Simulation summary

- NbO (Pm3̄m): WC unit cell volume (6 atoms) 74.06 Å³
- Al₅GaSe₆ (Cm): r2SCAN+D3(BJ) unit cell volume (Z = 2) 598.2 Å³
- BiOPS₂ (P4/nmm): vdW-DF2 unit cell volume 206.8 Å³, number of atoms in the cell 10, volume per atom 20.68 Å³
- O₃PbSr (Imma): SevenNet-0 (machine-learned potential) unit cell volume (Z = 4) 309.7 Å³, volume per atom 15.49 Å³
- ScHf2B5C (Amm2): r2SCAN unit cell volume (18 atoms) 173.0 Å³
- Ca2Au2Ga (C2/m): r2SCAN unit cell volume (Z = 2) 229.8 Å³
- In₄Sn (C2/m): r2SCAN unit cell volume (Z = 2) 265.6 Å³
- Te₂W (P6̄m2): r2SCAN+rVV10 unit cell volume 315.9 Å³, number of formula units Z 4